Calculated properties

Formula; Space group; System; Theory; Harmonic heat capacity at 298 K by a learned potential [J/(mol K)]; experiment
Hf2 N3 Sc1; P-3m1; element: Hf; a learned potential, harmonic, at constant volume, without any electrons' part, on a structure that the potential relaxed and DFT didn't; 115.2; -
8H-SiC; -; -; a learned potential, harmonic, at constant volume, without any electrons' part, on a structure that the potential relaxed and DFT didn't; 26.2; SiC (phase not stated): heat capacity 6.37 cal/(mol K) (298 K)